First-principles data

According to PBEsol+SOC, MnInNO [Pmc2₁] (remark: not the ground state) has a magnetic moment per atom of 1.2 μ_B/atom.

At the r²SCAN+rVV10 level, VGaO3 [P63/mmc] shows a magnetic moment per atom of 0.4 μ_B/atom.

According to r²SCAN, MgRu2Ir3 [P-6m2] has a magnetic moment per atom of 0.0 μ_B/atom.

At the r²SCAN level, NaBa₄Lu₃H₆O₆ [P2₁/c] shows a magnetic moment per atom of 0.0 μ_B/atom.

At the r²SCAN+rVV10 level, TlEu₂Se₃ [Immm] shows a magnetic moment per atom of 2.2 μ_B/atom.

At the r²SCAN+rVV10 level, YZrAsS₅ [P2₁/c] shows a magnetic moment per atom of 0.0 μ_B/atom.

According to HSE, RbLiO [Pnma] has a magnetic moment per atom of 0.0 μ_B/atom.

At the r²SCAN level, MnFe₃Rh₄ [P4/mmm] shows a magnetic moment per atom of 2.3 μ_B/atom.

At the GAM level, RuNi₆Pd₂ [Immm] (remark: doubtful) shows a magnetic moment per atom of 0.8 μ_B/atom.

According to HSE, a (112̄0)-oriented surface of O3-NaCoO₂ [R3̄m] (7.2 Å film) has a magnetic moment per atom of 0.4 μ_B/atom.

At the HSE level, Ba₂SrRuS₆ [I4/m] (at 3 GPa) shows a magnetic moment per atom of 0.0 μ_B/atom.

At the r²SCAN level, Fe₄Rh₃Pt [Pmma] shows a magnetic moment per atom of 2.1 μ_B/atom.

At the optB88-vdW level, L12 Pt₃Ni (+4.5% shear strain between [110] and [001]) (remark: doubtful) shows a magnetic moment per atom of 0.3 μ_B/atom.

According to DFT-LDA, Co₂AlSi₂ [P3̄m1] has a magnetic moment per atom of 0.0 μ_B/atom.

According to r²SCAN, La₂CuSi [P2₁/m] has a magnetic moment per atom of 0.1 μ_B/atom.

At the r²SCAN level, RbNiNp₂S₄ [Cmcm] shows a magnetic moment per atom of 0.9 μ_B/atom.